DFT results

Ag3Pt4 [I4/mmm] by r²SCAN → unit cell volume (14 atoms) 224.8 Å³, volume per atom 16.06 Å³
YGaF₆ [C2/m] by r2SCAN+rVV10 → unit cell volume 200.6 Å³, number of formula units Z 2
VZn₃ [Pm-3m] by PBEsol → unit cell volume 53.37 Å³, number of atoms in the cell 4
RuB2 [Pmmn] by PBEsol → unit cell volume (6 atoms) 53.12 Å³
Y₆As₂P₃S [C2/m] by r²SCAN → unit cell volume 557.3 Å³, number of atoms in the cell 24
La5ZnPb3 [P63/mcm] by r2SCAN+rVV10 → unit cell volume 572.5 Å³, number of atoms in the cell 18
MgSn₂Br₆ [P-31m] by PET-MAD-S 1.6+D3(BJ) (machine-learned potential) → unit cell volume (9 atoms) 279.2 Å³
Pd₈Bi₂Sb [C2/m] by r²SCAN → unit cell volume (22 atoms) 385.0 Å³, volume per atom 17.50 Å³